Simulation summary

tetragonal Cr1 Pt3 Si4 Y2 (space group P-4m2, #115) | r²SCAN + spin-orbit coupling | m_orb(Y) for M ∥ a: -0.001 Bohr magnetons | m_orb(Cr) for M ∥ a: 0.028 Bohr magnetons
tetragonal Ni4 P2 Ti1 (space group P42/mnm, #136) | r²SCAN + spin-orbit coupling | orbital moment per Ni atom (M ∥ c): 0.003 Bohr magnetons | m_orb(Ti) for M ∥ a: 0.000 Bohr magnetons | m_orb(Ni) for M ∥ a: 0.006 Bohr magnetons
cubic Cu1 S2 Se2 V2 (space group F-43m, #216) | r²SCAN + spin-orbit coupling | m_orb(V) for M ∥ a: -0.009 Bohr magnetons
tetragonal Ba6 Fe8 S15 (space group I4/m, #87) | r²SCAN + spin-orbit coupling | orbital moment per Fe atom (M ∥ c): 0.036 Bohr magnetons | m_orb(Fe) for M ∥ a: 0.049 Bohr magnetons
tetragonal Co9 Si4 Y1 (space group I4/mcm, #140) | r²SCAN + spin-orbit coupling | orbital moment per Y atom (M ∥ c): -0.001 Bohr magnetons
Cr2ZrTe4 (space group C2/m) | r²SCAN + spin-orbit coupling | μ_orb of Zr (spins ∥ b): -0.015 Bohr magnetons
cubic Cr1 Ga1 Rh1 Zn1 (space group F-43m, #216) | r²SCAN + spin-orbit coupling | m_orb(Cr) for M ∥ a: -0.008 Bohr magnetons
monoclinic Cu2 Ni3 Pt2 (space group C2/m, #12) | r²SCAN + spin-orbit coupling | μ_orb of Pt (spins ∥ b): 0.077 Bohr magnetons | μ_orb of Cu (spins ∥ b): -0.003 Bohr magnetons
cubic Ge1 Mn1 Mo1 Rh1 (space group F-43m, #216) | r²SCAN + spin-orbit coupling | m_orb(Mo) for M ∥ a: 0.007 Bohr magnetons | m_orb(Mn) for M ∥ a: 0.018 Bohr magnetons | m_orb(Rh) for M ∥ a: -0.006 Bohr magnetons
cubic C1 Co3 Mn1 (space group Pm-3m, #221) | r²SCAN + spin-orbit coupling | m_orb(Mn) for M ∥ a: 0.007 Bohr magnetons | m_orb(Co) for M ∥ a: 0.028 Bohr magnetons
L12-ordered NiPd3 | r²SCAN + spin-orbit coupling | m_orb(Ni) for M ∥ a: 0.088 Bohr magnetons | m_orb(Pd) for M ∥ a: 0.036 Bohr magnetons
hexagonal Ag2 Nb1 S4 V1 (space group P-6m2, #187) | r²SCAN + spin-orbit coupling | m_orb(V) for M ∥ a: -0.014 Bohr magnetons | V orbital magnetic moment (spin quantization axis along [120]): -0.010 Bohr magnetons
cubic Eu2 O6 Sb1 Sc1 (space group Fm-3m, #225) | r²SCAN + spin-orbit coupling | m_orb(Eu) for M ∥ a: -0.010 Bohr magnetons
rhombohedral Ti2 V11 (space group R-3m, #166) | r²SCAN + spin-orbit coupling | orbital moment per Ti atom (M ∥ c): -0.003 Bohr magnetons | m_orb(Ti) for M ∥ a: -0.001 Bohr magnetons
monoclinic Ba2 Cu2 O10 Pt1 Sr1 Y2 (space group C2/m, #12) | r²SCAN + spin-orbit coupling | μ_orb of Cu (spins ∥ b): 0.022 Bohr magnetons
tetragonal Fe1 Rh2 W1 (space group P4/mmm, #123) | r²SCAN + spin-orbit coupling | orbital moment per Fe atom (M ∥ c): 0.087 Bohr magnetons | orbital moment per Rh atom (M ∥ c): -0.009 Bohr magnetons | m_orb(Rh) for M ∥ a: -0.009 Bohr magnetons
tetragonal Al1 Cu2 Mn1 Se4 (space group I-42m, #121) | r²SCAN + spin-orbit coupling | orbital moment per Cu atom (M ∥ c): 0.009 Bohr magnetons | m_orb(Cu) for M ∥ a: 0.013 Bohr magnetons
monoclinic Co2 La2 N1 P2 (space group C2/m, #12) | r²SCAN + spin-orbit coupling | μ_orb of N (spins ∥ b): 0.003 Bohr magnetons
rhombohedral Co2 Fe5 (space group R-3m, #166) | r²SCAN + spin-orbit coupling | orbital moment per Co atom (M ∥ c): 0.062 Bohr magnetons | m_orb(Co) for M ∥ a: 0.062 Bohr magnetons
cubic Ba2 Fe1 O6 Ru1 (space group Fm-3m, #225) | r²SCAN + spin-orbit coupling | O orbital magnetic moment (spin quantization axis along [1 1 −1]): 0.003 Bohr magnetons | O orbital magnetic moment (spin quantization axis along [1 −1 0]): 0.003 Bohr magnetons
monoclinic Cu1 La2 Mn1 O6 (space group C2/m, #12) | r²SCAN + spin-orbit coupling | μ_orb of Cu (spins ∥ b): 0.029 Bohr magnetons | μ_orb of Mn (spins ∥ b): -0.016 Bohr magnetons | orbital moment of Cu with magnetisation in the [−0.16 0 1] direction: 0.029 Bohr magnetons | orbital moment of Mn with magnetisation in the [−0.16 0 1] direction: -0.014 Bohr magnetons
tetragonal Mn1 Rb1 Te2 (space group I-4m2, #119) | r²SCAN + spin-orbit coupling | m_orb(Mn) for M ∥ a: 0.043 Bohr magnetons
tetragonal Cr2 O6 Re1 (space group P42/mnm, #136) | r²SCAN + spin-orbit coupling | orbital moment per Cr atom (M ∥ c): -0.041 Bohr magnetons | orbital moment per Re atom (M ∥ c): -0.121 Bohr magnetons | m_orb(Cr) for M ∥ a: -0.036 Bohr magnetons | m_orb(Re) for M ∥ a: -0.126 Bohr magnetons
cubic Fe1 Ir1 Ru1 Si1 (space group F-43m, #216) | r²SCAN + spin-orbit coupling | m_orb(Fe) for M ∥ a: 0.058 Bohr magnetons | m_orb(Ru) for M ∥ a: -0.002 Bohr magnetons | m_orb(Ir) for M ∥ a: 0.042 Bohr magnetons